Simulation summary

yttrium nickel borocarbide (I4/mmm); DFT-PBE; unit-cell volume 130.7 Å³; number of formula units Z 2; volume per atom 10.89 Å³
MgCuCd₂Se₄ (magnesium copper cadmium selenide) (I-42m); DFT-HSE06; unit-cell volume (Z = 2) 417.9 Å³
intermetallic TaMoCo₃Cu (R3m); r²SCAN+rVV10; unit-cell volume (hexagonal axes, 18 atoms) 228.5 Å³; volume per atom 12.70 Å³
Al₂Ga₂SbAs₃ (R3m); DFT-r2SCAN; unit-cell volume (hexagonal axes, 24 atoms) 586.1 Å³